DFT results

- AuGaTe2 (I-42d): HSE06 hybrid DFT unit cell volume (Z = 4) 479.1 Å³
- monoclinic C2OZr4 (C2/m): r2SCAN meta-GGA unit cell volume 203.6 Å³, number of formula units Z 2